crystal & symmetry & functional & remark & total magnetic moment [μB per formula unit] \\
\hline
C₂CuN₃ & Cmcm & r2SCAN+rVV10 & - & 0.00 \\
MnFePd3Ni3 & P-4m2 & WC & another spin order may be lower & 9.48 \\
LiMgMn2O4 & C2/c & PBE+U & - & 0.00 \\
Ca₂CrO₆Ti & P4/mmm & DFT (LDA) & another spin order may be lower & 1.98 \\
BaO₆Ta₂ & Pbam & DFT (r2SCAN) & - & 0.00 \\
I₄MnNa₂ & Pbam & r2SCAN+U+rVV10 & - & 0.00 \\
K₂Mn(SO₄)₂·2H₂O & P-1 & rev-vdW-DF2 & in its own antiferromagnetic order & 0.00 \\
BeMgS₃Zn & Cm & r2SCAN+rVV10 & - & 0.00 \\
Mg₆Ni₁₆P₇ & Fm-3m & DFT (r2SCAN) & - & 0.00 \\
SrSc2ThO6 & P4/nbm & DFT (r2SCAN) & - & 0.00 \\
HfNi₅ & F-43m & DFT (r2SCAN) & - & 1.47 \\
Au₅Mo & P2/m & HISS & - & 0.00 \\
S₂ScY & R-3m & DFT (r2SCAN) & - & 0.00 \\
Fe₄HfMn & F-43m & DFT (r2SCAN) & - & 11.51 \\
Lu₆Ni₂Sn & Immm & DFT (r2SCAN) & - & 0.00 \\
Hg₂MgMnTe₄ & P-4m2 & hybrid DFT (HSE06) & not the ground state & 5.00 \\